DFT results

- NaAgCl2 (P4/mmm): WC volume of the unit cell (Z = 1) 83.08 Å³